First-principles data

hexagonal FeIr in P-6m2 by r²SCAN => bulk modulus B 251 GPa
rhombohedral C2HfTa in R-3m by r²SCAN => bulk modulus B 292 GPa
tetragonal BaCu4P2Sb in P4/mmm by r²SCAN => bulk modulus B 74 GPa
orthorhombic HgTeY2 in Cmcm by r2SCAN+rVV10 => bulk modulus B 70 GPa
hexagonal Ba3Fe2O9W in P6_3mc by r2SCAN+U => bulk modulus B 129 GPa
triclinic Au2BaSeSiTe3 in P1 by GGA-PBEsol => bulk modulus B 27 GPa
rhombohedral F6IrMg in R-3 by r²SCAN => bulk modulus B 32 GPa
tetragonal IrMo2Si3 in P4/mmm by MACE-MPA-0 (machine-learned potential) => bulk modulus B 218 GPa
orthorhombic CoLa4Sn8 in Pmm2 by r²SCAN => bulk modulus B 56 GPa
trigonal As2Ga2MgS2Te2 in P-3m1 by r2SCAN+rVV10 => bulk modulus B 33 GPa
tetragonal Au4Si in I-42m by r²SCAN => bulk modulus B 123 GPa
monoclinic Fe10Si in C2/m by r²SCAN => bulk modulus B 183 GPa
Ni3Pt in Pmmm by r²SCAN => bulk modulus B 223 GPa
orthorhombic La2RhS in Cmcm by r2SCAN+rVV10 => bulk modulus B 83 GPa
Zr2VN2 in C2/m by r²SCAN => bulk modulus B 215 GPa
hexagonal AlC3Nb4 in P6_3/mmc by r²SCAN => bulk modulus B 226 GPa
cubic ordered CoSn1.5Ge0.5 in Pn-3m by SevenNet-0 (machine-learned potential) => bulk modulus B 102 GPa
orthorhombic Ga2O3 in Cmc2_1 by r²SCAN => bulk modulus B 60 GPa [measured: Ga2O3 (β, C2/m): bulk modulus 202 GPa]
orthorhombic CdCu2S2Se2Si in Fmm2 by r²SCAN => bulk modulus B 74 GPa
monoclinic CuF2 by r²SCAN => bulk modulus B 84 GPa
rhombohedral As4In7P2Sb in R3m by GGA-PBEsol => bulk modulus B 56 GPa
monoclinic Cr3Mn3P2 in C2 by r²SCAN => bulk modulus B 74 GPa
Sc2Ru3Sn in P-3m1 by GGA-PBEsol => bulk modulus B 177 GPa
triclinic Na2SiO2(OH)2·4H2O in P-1 by r2SCAN+rVV10 => bulk modulus B 39 GPa